Within AM05, Sb5O7I [P21/c] (remark: it relaxed far from the starting structure) is found to have a unit cell volume (Z = 4) of 1034 Å³. Within PET-OMat-S+D3(BJ) (machine-learned potential), triclinic ordered Sn₀.₇₅Ge₀.₇₅Si₁.₅N₄ [P1] is found to have a unit cell volume of 345.8 Å³, a number of atoms in the cell of 28 and a volume per atom of 12.35 Å³. Within SevenNet-0 (machine-learned potential), hexagonal ErNbInC [P6₃mc] is found to have a unit cell volume (8 atoms) of 146.7 Å³. orthorhombic SiC₇ [Amm2] was studied in GFN1-xTB (tight binding), where its unit cell volume (16 atoms) equals 111.8 Å³. Ti2Ag3AuGa2 [P4mm] was studied in MACE-MPA-0 (machine-learned potential), where its unit cell volume equals 136.8 Å³ and its number of formula units Z equals 1. Within GGA-PBEsol, monoclinic PtAg [Pm] is found to have a unit cell volume of 93.75 Å³, a number of atoms in the cell of 6 and a volume per atom of 15.62 Å³. orthorhombic CaSc₂Ga₄ [Immm] was studied in r²SCAN, where its unit cell volume equals 290.9 Å³ and its number of atoms in the cell equals 14. Within rev-vdW-DF2, rhombohedral carbonyl sulphide [R3m] is found to have a unit cell volume (hexagonal axes, Z = 3) of 190.7 Å³. SrCaAuP [F-43m] was studied in r²SCAN, where its unit cell volume (Z = 4) equals 394.7 Å³. rhombohedral PbSiGe₂ [R3m] was studied in r²SCAN, where its unit cell volume (hexagonal axes, Z = 3) equals 316.2 Å³ and its volume per atom equals 26.35 Å³. rhombohedral Hf₆InN [R3̄] was studied in r²SCAN, where its unit cell volume (hexagonal axes, Z = 3) equals 471.4 Å³. Within PBEsol+D3, trigonal Al₃BN₃P [P3m1] is found to have a unit cell volume (8 atoms) of 87.20 Å³.